Simulation summary

According to DFT-r2SCAN, Zr3CuAu2Al3 in P-62m, No. 189 has a C11 of 222 GPa, a C12 of 88.0 GPa, a C13 of 113 GPa, a C33 of 192 GPa and a C44 of 99.0 GPa.
At the r2SCAN+rVV10 level, La4YON4 in R-3m, No. 166 shows a magnetic moment per atom of 0.00 Bohr magnetons per atom.
According to DFT-r2SCAN, Ta2MoSi2C5 in P3m1, No. 156 (ordered, space group P3m1, 21% unlike pairs) has a N(E) within ~0.4 eV of EF of 0.380 states/eV per atom and a total energy with respect to the P3m1 configuration with 43% unlike-atom pairs of -26.36 meV per atom.
According to diffusion Monte Carlo on cohesion (with LDA's fixed nodes, against r2SCAN), CaBeSbH in P3m1, No. 156 has a DMC correction to the cohesive energy of -0.21 eV/atom.
According to r2SCAN+rVV10, Sc3In3TiSe8 in R-3m, No. 166 has a shear modulus G of 28.2 GPa, a Young's modulus E of 68.4 GPa, a lateral contraction ratio ν of 0.21, a ρ_calc of 5.07 g/cc, a bulk modulus under hydrostatic loading of 39.0 GPa and a universal elastic anisotropy (AU) of 0.58.
According to vdW-DF2, BSeS in P-1 has a computed direct gap Eg,dir of 1.638 eV.
According to DFT-r2SCAN, a (010)-oriented surface of SrAg2GeS4 in I222, No. 23 has an E_surf of 0.30 J/m^2.
According to r2SCAN+rVV10, LiAgPbBr4 in Imma, No. 74 has a computed min. direct gap of 3.34 eV and a computed Eg^SOC of 2.76 eV.
At the r2SCAN + SOC level, valence-band holes in Ca3TeS2 in P-3m1, No. 164 shows a Seebeck coefficient S at T = 600 K and doping concentration 1e+18 cm⁻³ of 534 μV/K, a Seebeck coefficient S at T = 600 K and doping concentration 1e+19 cm⁻³ of 337 μV/K, a Seebeck coefficient S at T = 600 K and doping concentration 1e+20 cm⁻³ of 150 μV/K and a Seebeck coefficient S at T = 600 K and doping concentration 1e+21 cm⁻³ of 46 μV/K.
According to SevenNet-l3i5+D3(BJ) (machine-learned potential), ordered Cs0.5Rb0.5AsF4 in C2, No. 5 has a heat of formation of -2.50 eV/atom.
According to DFT-r2SCAN, a (110)-oriented surface of γ-lithium iodate (outermost layer O, subsurface I and O, from the bulk band edges) has a conduction band minimum below the vacuum level of 1.78 eV.
According to DFT-r2SCAN, KBi(SO4)2 in R32, No. 155 has a conduction-band density-of-states effective mass of 13 m₀, a 300 K effective density of conduction-band states NC of 1.2e+21 per cm³, a ΔE to next CB of 0.00 eV, a hole mass of 6.0 m₀, a valence band DOS mass of 14 m₀ and an effective density of states for holes at T = 300 K of 1.3e+21 per cm³.